First-principles data

Mg2TaN3 (C2/m, #12) / r2SCAN + spin-orbit coupling / undoped conductivity over relaxation time (900 K): 0.00056 ×10¹⁸ per Ω m s
Ag2InGaO4 (P2/c, #13), superlattice with a 2 + 2 repeat / mBEEF (remark: doubtful: it includes the strain energy of another functional's geometry) / energy of formation: -1.32 eV per atom
CoPt4 (I4/mmm) / vdW-DF-cx / density of states within about 0.2 eV of the Fermi level: 1.373 states/eV per atom / spin polarisation near the Fermi level: -7.10 % / largest spin moment on one atom: 1.850 μB
InGa3As4 (P-43m) / the study of doping limits (r2SCAN+rVV10, against HSE06's band edges) / n-type doping limit below the conduction-band bottom: -0.58 eV / p-type doping limit above the valence-band top: -0.70 eV
La4N2Te2Se (C2/m, #12) / r2SCAN+rVV10 / electron density of states mass: 1.8 m_e / effective density of conduction states at 300 K: 6.2e+19 per cm³ / distance to the next conduction band: 1.07 eV / hole mass: 0.66 m_e / hole density of states mass: 1.1 m_e / effective density of valence states at 300 K: 2.8e+19 per cm³
barium hexathiodiphosphate(IV) (P21/c, #14), sulfur vacancy (VS), 4e site (0.31, 0.53, 0.25) / r2SCAN+rVV10 with HSE06 band edges (remark: further charges may be stable) / unpaired electrons (charge +2): 0.00 / unpaired electrons (charge +1): 1 / unpaired electrons (charge 0): 0.00
Ca8AsP3I4 (R-3m, #166), phosphorus-site carbon (CP) / r2SCAN+rVV10 with HSE06 band edges / transition level above valence band (+1/0): 0.38 eV / transition level below conduction band (+1/0): 1.89 eV / transition level above valence band (0/-1): 1.15 eV / transition level below conduction band (0/-1): 1.12 eV
Rb2MgZn2S4 (C2/m, #12) / r²SCAN / energy above hull: 17 meV/atom / cohesive energy: 3.28 eV/atom / density: 3.57 g/cm³
Na3Sc2PaSe6 (C2/m, #12) / r²SCAN / states at Fermi level with spin-orbit coupling: 0.51 per eV per atom
film of rhombohedral SrSn2As2(0001) on β′-TaRu(101) / r2SCAN+rVV10 / work of separation: 1.76 J/m² / shortest distance across: 2.50 Å / contact potential: -0.763 eV
SrCuAs (P63/mmc) / r²SCAN / electronic permittivity: 11.8 / ionic permittivity: 6.52 / refractive index: 3.44 / birefringence: 0.744 / reflectance below the gap: 0.302 / electronic polarisability: 12.5 Å³ per formula unit
B4AsP3 (P-43m) / PET-OMAD-S (machine-learned potential) / energy of formation: -0.32 eV per atom
MgAgAl2 (Cmcm, #63) / r²SCAN / reflectance (450 nm): 72 % / reflectance (550 nm): 63 % / reflectance (633 nm): 64 % / reflectance (650 nm): 64 %
Nb2Pd (Fmmm, #69), biaxially strained by +0.5% in the (100) plane / r²SCAN / lowest optical phonon at the zone centre (negative if imaginary): 79.30 cm⁻¹
SnSi7 (I-42m), -1% biaxial strain in the (001) plane / GFN1-xTB (tight binding) / volume: 22.7 Å³ per atom
Nb3W3Mo2 (Immm, #71) / r²SCAN / reflectance (450 nm): 56 % / reflectance (550 nm): 56 % / reflectance (633 nm): 59 % / reflectance (650 nm): 61 %